[PBEsol] Hf₃Mo₄ (I4/mmm): cell volume (Z = 2) = 242.0 Å³, volume per atom = 17.29 Å³